Calculated properties

[r2SCAN meta-GGA] Mg1 P2 Rh5 Sc1 (space group P4/mmm, no. 123): ε_2^inter(0.5 eV) = 61, ε_2^inter(0.75 eV) = 39, ε_2^inter(1 eV) = 35, ε_2^inter(1.25 eV) = 42, ε_2^inter(1.5 eV) = 42, ε_2^inter(2 eV) = 24
[r2SCAN meta-GGA] Nb2 V3 W2 (space group C2/m, no. 12): ε_2^inter(0.5 eV) = 145, ε_2^inter(0.75 eV) = 66, ε_2^inter(1 eV) = 37, ε_2^inter(1.25 eV) = 27, ε_2^inter(1.5 eV) = 27, ε_2^inter(2 eV) = 26
[r2SCAN meta-GGA] Mo3 P2 V1 (space group Immm, no. 71): ε_2^inter(3 eV) = 22, ε_2^inter(5 eV) = 12
[r2SCAN meta-GGA] Ba1 Pt4 Zn9 (space group I4/mcm, no. 140): ε_2^inter(0.5 eV) = 126, ε_2^inter(0.75 eV) = 58, ε_2^inter(1 eV) = 39, ε_2^inter(1.25 eV) = 29, ε_2^inter(1.5 eV) = 19, ε_2^inter(2 eV) = 13
[r2SCAN meta-GGA] Al2 La1 Zn1 (space group Pnma, no. 62): ε_2^inter(3 eV) = 14, ε_2^inter(5 eV) = 9.0
[r2SCAN meta-GGA] Ni4 Ti3 Zn2 (space group P-3m1, no. 164): ε_2^inter(0.5 eV) = 85, ε_2^inter(0.75 eV) = 60, ε_2^inter(1 eV) = 41, ε_2^inter(1.25 eV) = 32, ε_2^inter(1.5 eV) = 21, ε_2^inter(2 eV) = 21
[r2SCAN meta-GGA] I1 La5 Pb3 (space group P63/mcm, no. 193): ε_2^inter(0.5 eV) = 19, ε_2^inter(0.75 eV) = 20, ε_2^inter(1 eV) = 26, ε_2^inter(1.25 eV) = 20, ε_2^inter(1.5 eV) = 17, ε_2^inter(2 eV) = 17
[r2SCAN meta-GGA] B4 Rh1 Y1 (space group I4/mmm, no. 139): ε_2^inter(3 eV) = 11, ε_2^inter(5 eV) = 8.1
[r2SCAN meta-GGA] Pd2 Sr2 Zn1 (space group Immm, no. 71): ε_2^inter(0.5 eV) = 27, ε_2^inter(0.75 eV) = 29, ε_2^inter(1 eV) = 27, ε_2^inter(1.25 eV) = 19, ε_2^inter(1.5 eV) = 12, ε_2^inter(2 eV) = 8.4
[r2SCAN meta-GGA] LaGdO2 (space group R-3m): ε_2^inter(0.5 eV) = 48, ε_2^inter(0.75 eV) = 59, ε_2^inter(1 eV) = 34, ε_2^inter(1.25 eV) = 28, ε_2^inter(1.5 eV) = 15, ε_2^inter(2 eV) = 6.3
[r2SCAN meta-GGA] As1 Mo5 V6 (space group Immm, no. 71): ε_2^inter(0.5 eV) = 95, ε_2^inter(0.75 eV) = 81, ε_2^inter(1 eV) = 62, ε_2^inter(1.25 eV) = 50, ε_2^inter(1.5 eV) = 42, ε_2^inter(2 eV) = 33
[r2SCAN meta-GGA] Ge1 Sb1 Y1 (space group Cmcm, no. 63): ε_2^inter(3 eV) = 16, ε_2^inter(5 eV) = 9.3
[r2SCAN meta-GGA] Ga3 Zn5 (space group Cmmm, no. 65): ε_2^inter(0.5 eV) = 92, ε_2^inter(0.75 eV) = 37, ε_2^inter(1 eV) = 20, ε_2^inter(1.25 eV) = 25, ε_2^inter(1.5 eV) = 18, ε_2^inter(2 eV) = 27
[r2SCAN meta-GGA] Ag1 Ca4 Mg1 (space group P4/mmm, no. 123): ε_2^inter(3 eV) = 3.1, ε_2^inter(5 eV) = 2.8
[r2SCAN meta-GGA] AuAlSn (space group C2/m): ε_2^inter(3 eV) = 12, ε_2^inter(5 eV) = 3.5
[r2SCAN meta-GGA] Mo2FePt (space group P4/mmm): ε_2^inter(3 eV) = 26, ε_2^inter(5 eV) = 11